Simulation summary

r²SCAN predicts that Ga$_6$Sc$_5$Y (space group Immm, no. 71) has a number of electrons in occupied 4d states per Y atom of 2.3, an occupied Y 4d band centre relative to E$_F$ of -2.56 eV, a number of electrons in occupied 3d states per Sc atom of 1.9, an occupied Sc 3d band centre relative to E$_F$ of -1.99 eV, a number of electrons in occupied 4s states per Ga atom of 1.2 and an occupied Ga 4s band centre relative to E$_F$ of -6.77 eV.
HSE06 predicts that NiCsSbCl$_6$ (space group P312, no. 149) has a calculated E$_g$^dir of 3.45 eV and a calculated E$_{gap}$ with SO coupling of 3.43 eV.
r²SCAN gives Hf$_7$CaO$_{15}$ (space group P-1, no. 2) a formation energy from the elements of -3.71 eV/atom.
r²SCAN gives K3NaHf2S6 (space group C2/m) a m$_h$* (∥ a) of 0.67 m_0, a hole effective mass along b of 0.93 m_0 and a m$_h$* (⊥ ab plane) of 7.0 m_0.